compound & functional & volume of the unit cell (Z = 4) [Å³] \\
\hline
β′-AlNi$_2$Ti & MACE-MPA-0 (machine-learned potential) & 203.4 \\